First-principles data

film of cubic Y$_2$O$_3$(110) on cubic GaSb(110) | r²SCAN+rVV10 with HSE06 band edges | valence offset (film less substrate) -2.73 eV | conduction offset (film less substrate) 2.34 eV
BaSrTi$_2$O$_6$ (BST50) (#123) | DFT (PBEsol) | volume 12.2 Å³ per atom
TlCoHfS$_3$ (#11) | r2SCAN meta-GGA | electron mass (along b) 0.49 m_e | electron mass (at 12° from the normal to the bc plane) 3.2 m_e | electron mass (at 12° from c) 4.4 m_e
(11$\bar{2}$0)-oriented ZnWN$_2$ surface (#160) | r2SCAN meta-GGA | surface energy 2.55 J/m²
CaNiIn$_2$ (#63) | r2SCAN meta-GGA | mean Bader charge (Ca) 1.36 e | mean Bader charge (Ni) -0.80 e | mean Bader charge (In) -0.28 e
Mg$_5$RhAu$_4$ (#123) | r2SCAN meta-GGA | computed band gap with spin-orbit coupling 0.00 eV
Ca3Al2Ge2 (Immm), electrons | r²SCAN+SOC (remark: The undoped crystal's own electrons and holes change the coefficient by 10 μV/K or more up to 10²¹ per cm³ at 300 K, up to 10²¹ at 600 K and up to 10²¹ at 900 K, and the second set's often at heavier doping and lower temperature too. Those values, of which some even have their sign reversed, hang on the overlap, and on giving electrons and holes the same relaxation time. r2SCAN can close a real gap. HSE06 gives these bands no gap) | Seebeck coefficient at 600 K (doping 1e+18 per cm³) -2 μV/K | Seebeck coefficient at 600 K (doping 1e+19 per cm³) -2 μV/K | Seebeck coefficient at 600 K (doping 1e+20 per cm³) -1 μV/K
BaCoTeO$_5$ (#15) | r²SCAN+U | net magnetic moment 0.00 μB per atom
La$_6$CoIn$_2$ (#12) | r2SCAN meta-GGA | net magnetic moment 0.00 μB per atom
Pt15Zn4Sn (P4/mmm) | r2SCAN meta-GGA | reflectance (450 nm) 62 % | reflectance (550 nm) 64 % | reflectance (633 nm) 64 % | reflectance (650 nm) 64 %
ABW-type CsAlSiO$_4$, electron transport | HSE06+SOC | Seebeck coefficient at 300 K (doping 1e+18 per cm³) -386 μV/K | Seebeck coefficient at 300 K (doping 1e+19 per cm³) -197 μV/K | Seebeck coefficient at 300 K (doping 1e+20 per cm³) -59 μV/K
Sr$_2$Ag$_4$ZnGa$_3$ (#115) | r2SCAN meta-GGA | formation energy -0.29 eV per atom
La$_2$Mg$_4$CoRh (#38) | r2SCAN meta-GGA | site moments (Co) 1.63 μB
La2YTe4 (Imma) | HSE06 hybrid DFT | computed band gap 0.00 eV
Sn3Pb5 (P-43m) | DFT (PBEsol) (remark: without LO-TO splitting) | highest zone-center phonon frequency 140 cm⁻¹
Sr2IrGa2 (C2/m), neutral Ga vacancy (9-fold site), 30-atom cell | HSE06 hybrid DFT | density of states within about 0.4 eV of the Fermi level 0.542 states/eV per atom
HfZr6Ti (Amm2) | r2SCAN meta-GGA | mean Bader charge (Hf) -0.69 e | mean Bader charge (Zr) 0.06 e | mean Bader charge (Ti) 0.32 e
Sc$_4$NiIr$_3$ (#139) | HSE06 hybrid DFT | computed band gap 0.00 eV
La6Al2SiSe14 (P3) | r²SCAN+rVV10 shifted to the HSE06 gap | refractive index at long wavelengths 2.68 | electronic permittivity 7.17 | refractive index at 589 nm 2.90 | birefringence at long wavelengths 0.044 | birefringence at 589 nm 0.053 | onset of direct absorption at 1 per μm 2.80 eV
Cd$_3$Be$_2$S$_4$Te (#160) | r2SCAN meta-GGA | volume 22.6 Å³ per atom
amorphous hafnium strontium titanium oxide (Sr/(Hf+Sr+Ti) = 0.33, Ti/(Hf+Sr+Ti) = 0.07) | r²SCAN+rVV10 (remark: a learned potential made the glass) | density 7.25 g/cm³
YScN$_2$ (#10), C at the N position (C$_\text{N}$) (site 2 of 4), 1 of 12 replaced | N12 (remark: doubtful: it includes the strain energy of another functional's geometry) | substitution energy 3.70 eV
Ba$_2$CoNbO$_6$ (#139) | r²SCAN+U | rms displacement at 298 K (Ba, c) 0.073 Å | rms displacement at 298 K (Ba, perpendicular to c) 0.074 Å | rms displacement at 298 K (Co, c) 0.063 Å | rms displacement at 298 K (Co, perpendicular to c) 0.074 Å | rms displacement at 298 K (Nb, c) 0.070 Å | rms displacement at 298 K (Nb, perpendicular to c) 0.055 Å
Ga$_3$AlSe$_4$ (#186), at T = 300 K | r²SCAN+rVV10 | lattice thermal conductivity within one 100 nm grain (a) 12 W/(m K) | lattice thermal conductivity within one 100 nm grain (b) 12 W/(m K) | lattice thermal conductivity within one 100 nm grain (c) 0.38 W/(m K)